First-principles data

Q: What does DFT-r2SCAN give for Pb₃Ge₅ in Amm2 (+1.5% biaxial strain in the (010) plane)?
A: The lowest zone-centre optic mode frequency (negative when imaginary) is 25.89 cm-1.

Q: What does r2SCAN+rVV10 give for a 2D slab of MgGeF₄ in P1 (2 layers)?
A: The hole effective mass (harmonic mean over directions) is 2.290 mₑ.

Task: estimate the DFT-r2SCAN result for MgIrNbO₆ in P4₂nm.
Answer: convex hull distance ΔE_hull 86 meV/atom, cohesive energy 5.68 eV/atom, mass density 6.74 g cm⁻³, formation energy with SOC -2.102 eV/atom and E_coh with spin-orbit coupling 5.60 eV/atom

Task: estimate the r2SCAN+SOC result for n-type conduction in BaSi₆ON₈ in Imm2.
Answer: Seebeck coefficient S at T = 300 K and doping concentration 1e+18 cm⁻³ -590 μV K⁻¹, Seebeck coefficient S at T = 300 K and doping concentration 1e+19 cm⁻³ -394 μV K⁻¹, Seebeck coefficient S at T = 300 K and doping concentration 1e+20 cm⁻³ -214 μV K⁻¹ and Seebeck coefficient S at T = 300 K and doping concentration 1e+21 cm⁻³ -97 μV K⁻¹

Q: What does DFT-r2SCAN give for Pb₆HgSe₇ in I4/mmm?
A: The lowest zone-centre optic mode frequency (negative when imaginary) is -43.73 cm-1.

Task: estimate the r2SCAN+rVV10 result for CuZnAuSiTe₄ in I-4.
Answer: lattice thermal conductivity along the a axis at 300 K from the Boltzmann transport equation with r2SCAN 1.10 W/mK, lattice thermal conductivity along the b axis at 300 K (BTE, r2SCAN) 1.10 W/mK, phonon thermal conductivity along the c axis at 300 K from r2SCAN Boltzmann transport calculations 0.81 W/mK, mean free path above which phonons carry half of the heat at 300 K (Boltzmann transport, r²SCAN) 10.3 nm, isotopically pure average lattice thermal conductivity at 300 K (r2SCAN, BTE) 1.02 W/mK and proportion of heat-carrying phonon scattering due to four-phonon interactions in an r2SCAN BTE calculation at 300 K 21.8 %

Q: What does r2SCAN+rVV10 give for the 119Sn Mössbauer spectrum of SrSn3Se4 in Pm?
A: The average Mössbauer isomer shift (IS) referenced to CaSnO₃ or SnO₂ is 3.28 mm/s.

Q: What does DFT-HSE06 give for a complex of Y-site Hf and Y-site Si (HfY–SiY) in C-type yttrium sesquioxide?
A: The (3+/2+) thermodynamic transition level above the valence band edge is 0.52 eV, the (3+/2+) thermodynamic transition level below the conduction band edge is 5.14 eV, the (2+/0) thermodynamic transition level above the valence band edge is 4.33 eV, the (2+/0) thermodynamic transition level below the conduction band edge is 1.32 eV, the (0/−) thermodynamic transition level above the valence band edge is 5.06 eV and the (0/−) thermodynamic transition level below the conduction band edge is 0.60 eV.

Q: What does r2SCAN+rVV10 with HSE06 band edges give for Cd-site Sm (SmCd) in ordered Cd₀.₈₇₅Zn₀.₁₂₅Te in F-43m (site 24g at 0.0 0.25 0.25, in the growth that favours it most) (remark: further charges may be stable)?
A: The formation energy (charge +1, Fermi level at VBM) is 0.26 eV and the formation energy (charge 0, Fermi level at VBM) is 1.85 eV.

Task: estimate the DFT-r2SCAN result for FeNi₄ in I4/m.
Answer: formation energy -0.1 eV/atom

Task: estimate the r2SCAN+U result for Mn₂(BO₃)F in Pnma.
Answer: hole effective mass along a 1.3 mₑ and hole effective mass along the b axis 3.0 mₑ

Task: estimate the DFT-r2SCAN result for LaMg11Rh in C2/m.
Answer: formation energy -0.2 eV/atom

Q: What does DFT (LDA) give for Sc3Sb2 in R-3m?
A: The density of states N(E) averaged over approximately EF ± 0.2 eV is 0.978 states/eV per atom.

Q: What does MACE-MPA-0 (machine-learned potential) give for Ni₂PtAl₃ in P3m1?
A: The C44 is 55.17 GPa, the VRH Poisson's ratio is 0.339, the longitudinal sound velocity vl (polycrystalline) is 5.094 km s⁻¹, the isotropic aggregate VS is 2.514 km s⁻¹ and the elastic-constant Debye temperature TD is 350.9 K.

Task: estimate the DFT-r2SCAN result for Ag₃Au₁₂Al in P4/mmm.
Answer: electronic density of states N(EF) with SO coupling 0.31 per eV per atom

Task: estimate the r2SCAN+U shifted to the HSE06 gap result for manganese(II) selenate (MnSeO₄) in Cmcm.
Answer: threshold energy for direct absorption of 1 per micrometer 4.34 eV, calculated onset energy in excess of the band gap Eg 0.68 eV, threshold energy for direct absorption of 10 per micrometer 4.91 eV, linear absorption coefficient (direct transitions, 589 nm) 0.00 per μm and ideal PCE at 0.5 μm absorber thickness (direct transitions only) 0.0 %

Q: What does DFT-r2SCAN give for InAl₂GaP₃Sb in Imm2?
A: The electron band mass is 0.25 mₑ.

Q: What does DFT-r2SCAN give for Zr6TiAs2 in P-62m?
A: The formation energy is -0.6 eV/atom.

Q: What does r2SCAN+rVV10 give for CrGeOS in Imm2?
A: The magnetization M is 0.0 μ_B/atom.

Task: estimate the HSE06+SOC result for p-type carriers in rubidium platinocyanide (Rb₂Pt(CN)₄) in Imma.
Answer: Seebeck coefficient S at T = 300 K and doping concentration 1e+18 cm⁻³ 657 μV K⁻¹, Seebeck coefficient S at T = 300 K and doping concentration 1e+19 cm⁻³ 458 μV K⁻¹, Seebeck coefficient S at T = 300 K and doping concentration 1e+20 cm⁻³ 257 μV K⁻¹ and Seebeck coefficient S at T = 300 K and doping concentration 1e+21 cm⁻³ 40 μV K⁻¹

Q: What does DFT-r2SCAN give for Sc₄CoSb in C2/c?
A: The electronic density of states N(EF) with SO coupling is 0.51 per eV per atom.

Q: What does DFT-r2SCAN give for TiWN₂ in P4/mmm?
A: The calculated Eg^SOC is 0.00 eV.

Q: What does r2SCAN+SOC give for CoPd5As in P4/mmm?
A: The total spin magnetisation (μ₀M_spin) is 0.32 T.

Q: What does DFT-r2SCAN give for LaAg₄In₂ in I4/mmm?
A: The average net Bader charge per La atom is 1.54 e, the average net Bader charge per Ag atom is -0.48 e and the average net Bader charge per In atom is 0.19 e.